First-principles data

1. TiVC (space group R3m, No. 160): PET-OMAD-S (machine-learned potential) cell volume V (hexagonal axes, 9 atoms) 104.9 Å³, volume per atom 11.66 Å³
2. Cs2Ag2VS4 (space group Ibam): r²SCAN+rVV10 cell volume V (Z = 4) 936.4 Å³, volume per atom 26.01 Å³
3. NaY3Se4 (space group Cmmm, No. 65): r2SCAN cell volume V (Z = 2) 387.4 Å³, volume per atom 24.21 Å³
4. monoclinic disodium carbonate: PBEsol cell volume V 274.6 Å³, number of formula units Z 4
5. UO (uranium(II) oxide) (space group P63/mmc, No. 194): r2SCAN cell volume V (Z = 2) 59.48 Å³
6. CdZnV2S7 (space group C2, No. 5): PBE cell volume V 529.1 Å³, number of formula units Z 2
7. Ba4Si3GeO12 (space group P1, No. 1): rigid-ion Morse (force field) cell volume V 335.2 Å³, number of formula units Z 1
8. SrPd2InSi (space group P4/nmm, No. 129): optB88-vdW cell volume V 212.1 Å³, number of formula units Z 2, volume per atom 21.21 Å³
9. ZrMoN2 (space group P-6m2, No. 187): PET-OMat-S (machine-learned potential) cell volume V 51.45 Å³, number of formula units Z 1, volume per atom 12.86 Å³
10. CrFe4Pt (space group F-43m, No. 216): rVV10 (remark: doubtful) cell volume V 301.9 Å³, number of atoms in the cell 24, volume per atom 12.58 Å³
11. HfW2N3 (space group R32, No. 155): PBEsol cell volume V (hexagonal axes) 377.3 Å³, number of atoms in the cell 36, volume per atom 10.48 Å³
12. Sc2PdAg (space group Fm-3m, No. 225): WC cell volume V 293.6 Å³, number of atoms in the cell 16
13. CaHgF4 (space group P4/mmm, No. 123): r2SCAN cell volume V (6 atoms) 83.79 Å³
14. half-Heusler LiCdAs (space group F-43m, No. 216): PBE cell volume V 255.0 Å³, number of atoms in the cell 12
15. HgMg2Te3 (space group Imm2): PBEsol cell volume V (Z = 2) 405.4 Å³, volume per atom 33.78 Å³
16. GaO (gallium(II) oxide) (space group Pnnm, No. 58): r²SCAN+rVV10 cell volume V 119.4 Å³, number of atoms in the cell 8
17. TiSOCl6 (space group P-1, No. 2): r²SCAN+D3(BJ) cell volume V (18 atoms) 437.7 Å³
18. Y2Bi4O8Te (space group Cmmm, No. 65): r²SCAN+rVV10 cell volume V 555.3 Å³, number of atoms in the cell 30
19. CuFeS2 (copper iron disulfide) (space group P1, No. 1): r2SCAN cell volume V 362.0 Å³, number of formula units Z 5
20. Hf2Zr3MoN6 (space group P-62m, No. 189): TM cell volume V 137.5 Å³, number of formula units Z 1
21. KSc4As2Te3 (space group P63/mmc, No. 194): r2SCAN cell volume V 515.0 Å³, number of atoms in the cell 20
22. Fe2Al (space group P-3m1): r2SCAN cell volume V 36.95 Å³, number of formula units Z 1
23. NiVO3 (space group Cc, No. 9): r²SCAN+U cell volume V 195.4 Å³, number of atoms in the cell 20
24. CaV3O(PO4)3 (space group P21, No. 4): r²SCAN+U cell volume V 480.8 Å³, number of atoms in the cell 40
25. LaLuPt2 (space group Amm2): BEEF-vdW cell volume V 190.4 Å³, number of atoms in the cell 8, volume per atom 23.81 Å³
26. CaFeNiSi2 (space group F222): r2SCAN cell volume V 900.5 Å³, number of formula units Z 12
27. CsKAu2Se2 (space group Amm2, No. 38): PET-MAD-S 1.6 (machine-learned potential) cell volume V 407.3 Å³, number of atoms in the cell 12
28. ZrAuIn (space group F-43m, No. 216): HSEsol cell volume V (12 atoms) 262.5 Å³
29. Zr2CuAg (space group Pmma): r2SCAN cell volume V 150.1 Å³, number of formula units Z 2, volume per atom 18.76 Å³
30. Mo4Al (space group I4/m, No. 87): HSE06 cell volume V (Z = 2) 152.1 Å³
31. Rb2ScCl5 (space group P4/mmm, No. 123): r2SCAN cell volume V (8 atoms) 262.0 Å³
32. Ti3Sn (space group Pm-3m): HSE12s cell volume V (Z = 1) 71.28 Å³